Computed values

formula  symmetry  case  theory  remark  result
amorphous Si73H27 (density 1.958 g/cm³)  -  -  r²SCAN+rVV10  a learned potential made the glass  mean Born charge (H) -0.58 e; mean Born charge (Si) 0.22 e
SrCuSbF  P4/nmm  -  DFT (r2SCAN)  -  density 5.867 g/cm³; mean distance to the nearest neighbour 2.545 Å; lattice constant a 4.044 Å; lattice constant c 10.10 Å; mean distance from the Sb site to its 4 nearest neighbours 2.618 Å
ordered In0.4Ga0.6P  R3m  -  hybrid DFT (HSE06)  -  electron effective mass 0.14 electron masses
SrCa2Se3  P-3m1  -  r²SCAN+rVV10 and r²SCAN  -  electron Frohlich coupling 1.48; electron polaron binding 46 meV; electron polaron mass 0.53 m_e; hole Frohlich coupling 1.78; hole polaron binding 55 meV; hole polaron mass 0.95 m_e
TmCuAl  P-62m  -  DFT (r2SCAN)  -  ratio of the second-greatest to the greatest of the three principal plasma energies 0.79; share of sunlight that a flat surface absorbs 41 %; transmittance of daylight through a film 10 nm thick 24.5 %; plasmonic quality −ε1/ε2 at 555 nm 0.05; reflectance at 555 nm 54 %; contrast of the reflectance between polarisations at 555 nm 1 points
HfNb2MoO6  R3  -  DFT (PBEsol)  without LO-TO splitting  highest zone-center phonon 616 cm⁻¹
ordered Mg0.75Zn0.25O  Pmmm  calculated at 300 K  DFT (r2SCAN)  -  lattice thermal conductivity (a) 22 W/(m K); lattice thermal conductivity (b) 18 W/(m K); lattice thermal conductivity (c) 17 W/(m K)
MgSc2O4  Fd-3m  -  DFT (r2SCAN)  -  mean Bader basin volume (Mg) 5.6 Å³; mean Bader basin volume (Sc) 8.2 Å³; mean Bader basin volume (O) 15.4 Å³
Ca2LaSbO6  P2_1/c  -  DFT (r2SCAN)  -  calculated band gap 4.29 eV
Ti2VFe3  P4/mmm  -  DFT (r2SCAN)  -  magnetisation 0.27 T; spin polarisation at Fermi level 4 %
Li2CdGeSe3Te  Cm  -  hybrid DFT (HSE06)  doubtful: it includes the strain energy of another functional's geometry  formation energy -0.80 eV per atom
amorphous Si33.33O66.67 (at.%)  -  N at the O position (N_O), site average  hybrid DFT (HSE06)  this method missed its lab check; a learned potential made the glass; HSE06 spreads holes too much in silica; often inside a band  vertical level above valence band (charge 0 to +1) -0.20 eV; vertical level below conduction band (charge 0 to +1) 7.70 eV
HfAu8  I4/mmm  -  DFT (r2SCAN)  -  mean Bader charge (Hf) 2.01 e; mean Bader charge (Au) -0.25 e
Ti4SnC2S  P-6m2  119Sn Mössbauer spectrum  DFT (r2SCAN)  -  isomer shift against CaSnO3 or SnO2 (Sn) 2.05 mm/s; quadrupole splitting (Sn) 2.51 mm/s; field gradient Vzz (Sn) -30.3 ×10²¹ V/m²; field gradient's asymmetry (Sn) 0.00
ordered Sn0.875Ge0.125O2 (110) surface  Immm  outermost layer 4 O, subsurface Sn3Ge, from the bulk band edges  hybrid DFT (HSE06)  -  surface electron affinity 6.37 eV
gamma-Y2Si2O7  -  partner: Ag(001), face: (0 1 0)  r²SCAN+rVV10  -  work of adhesion to Ag(001) by r2SCAN+rVV10 0.71 J/m²; wetting ratio with Ag(001) by r2SCAN+rVV10 0.28; energy of the interface with Ag(001) by r2SCAN+rVV10 1.91 J/m²
C9H15NO3  P2_1  -  r²SCAN+rVV10  -  electron density of states mass 13 m_e; effective density of conduction states at 300 K 1.2e+21 per cm³; distance to the next conduction band 0.00 eV; hole mass 22 m_e; hole density of states mass 19 m_e; effective density of valence states at 300 K 2e+21 per cm³
Pd3Te2(010) grown on TiC(100)  -  -  r²SCAN+rVV10  -  work of separation 1.87 J/m²; shortest distance across 2.04 Å; contact potential 0.08 eV
PdRuCl6  C2/m  -  r²SCAN+rVV10  -  energy above hull 18 meV/atom; cohesive energy 3.12 eV/atom; density 3.73 g/cm³
TiGeWO6  Cmmm  -  r²SCANh  -  calculated band gap 0.98 eV
Pd4AlGe  Pmc2_1  -  DFT (r2SCAN)  -  states at the Fermi level per eV per atom of its element (Pd 4d) 0.15; states at the Fermi level per eV per atom of its element (Al 3p) 0.22; states at the Fermi level per eV per atom of its element (Ge 4s) 0.036; states at the Fermi level per eV per atom of its element (Ge 4p) 0.28
ordered Mg0.875Cd0.0625Zn0.0625O  P4/mmm  -  hybrid DFT (HSE06)  -  magnetic moment 0.00 μB per atom
BaAu2In  Pnma  -  DFT (r2SCAN)  -  formation energy -0.68 eV per atom
LaInSn2  P4/mmm  -  DFT (r2SCAN)  -  states at the Fermi level per eV per atom of its element (La 5d) 0.38; states at the Fermi level per eV per atom of its element (La 4f) 0.15; states at the Fermi level per eV per atom of its element (In 5s) 0.14; states at the Fermi level per eV per atom of its element (In 5p) 0.22; states at the Fermi level per eV per atom of its element (Sn 5s) 0.047; states at the Fermi level per eV per atom of its element (Sn 5p) 0.39